Computed values

We ran r2SCAN+rVV10 on KBi in Pmma and found that its volume of the conventional unit cell (8 atoms) is 276.4 Å³.

When Zn$_{2}$SSe in P3m1, no. 156 is calculated with PBEsol+D3(BJ), the unit cell volume is 80.41 Å³ and the number of atoms in the cell is 4.

When Sm$_{2}$NiSnO$_{6}$ in P4/mmm, no. 123 is calculated with PET-OMat-S (machine-learned potential), the unit cell volume is 126.5 Å³ and the number of atoms in the cell is 10.

We ran PET-OMAD-S (machine-learned potential) on Ca5Pd4Ag in P4/mmm and found that its unit cell volume is 214.9 Å³ and its number of atoms in the cell is 10.

When In$_{2}$Al$_{2}$P$_{3}$As in Cmm2, no. 35 is calculated with r2SCAN+SOC, the cell volume is 376.9 Å³ and the number of formula units Z is 2.

We ran DFT-PBEsol on ScAg$_{5}$As in P4/mmm, no. 123 and found that its conventional cell volume (7 atoms) is 130.3 Å³ and its volume per atom is 18.62 Å³.

When Pt$_{4}$Cu$_{3}$ in I4/mmm, no. 139 is calculated with EAM (force field), the unit cell volume (14 atoms) is 185.8 Å³.

We ran DFT-r2SCAN on V$_{2}$Sn in Cmcm, no. 63 and found that its volume of the conventional unit cell is 188.9 Å³, its number of formula units Z is 4 and its volume per atom is 15.74 Å³.

We ran DFT-HSE06 on TiTaSbO6 in Cc and found that its volume of the unit cell is 443.2 Å³, its number of formula units Z is 4 and its volume per atom is 12.31 Å³.

When Yb2Ni4AsP3 in Amm2 is calculated with DFT-HSE06, the conventional cell volume is 288.8 Å³ and the number of formula units Z is 2.

We ran PET-OMat-S (machine-learned potential) on TlCuSnN$_{2}$ in P$\bar{4}$m2, no. 115 and found that its unit cell volume is 96.23 Å³ and its number of formula units Z is 1.

We ran WC on HfCuRhIn in F$\bar{4}$3m, no. 216 and found that its volume of the conventional unit cell is 262.1 Å³ and its number of formula units Z is 4.

We ran DFT-PBE on TaVCN in Pmm2 and found that its cell volume V (8 atoms) is 81.35 Å³.

We ran DFT (LDA) on Cs$_{2}$LiAuF$_{6}$ in I4/mmm, no. 139 and found that its unit cell volume (Z = 2) is 315.2 Å³ and its volume per atom is 15.76 Å³.

We ran PET-OMAD-S (machine-learned potential) on Mg$_{5}$ZnSTe$_{5}$ in P3m1, no. 156 and found that its unit cell volume is 365.4 Å³, its number of formula units Z is 1 and its volume per atom is 30.45 Å³.

We ran SOGGA on SrLi$_{2}$Pd in Cmcm, no. 63 and found that its cell volume V (Z = 4) is 362.1 Å³.